{"formula": "Cs3AsO4", "sg": "Pnma", "xc": "r2SCAN meta-GGA", "effective mass of electrons [m₀]": 0.45}
{"formula": "LaFePoO6", "sg": "P-31c", "xc": "r2SCAN+U", "Po 6p orbital occupancy per atom": 1.3, "VBM-referenced center of mass of the occupied Po 6p partial DOS [eV]": -4.74, "O 2p orbital occupancy per atom": 4.9, "VBM-referenced center of mass of the occupied O 2p partial DOS [eV]": -2.28}
{"formula": "ordered Ta1.5Nb0.5O5", "sg": "P1", "case": "+3% uniaxial strain along [100]", "xc": "G0W0+BSE", "Eb (lowest direct exciton) [eV]": 0.472, "energy of the lowest optically active exciton [eV]": 4.039, "n_BSE(589 nm)": 2.463}
{"formula": "Na4UO5", "sg": "I4/m", "xc": "r2SCAN meta-GGA", "nearest-neighbour U–O distance [Å]": 2.02, "nearest-neighbour Na–O distance [Å]": 2.33}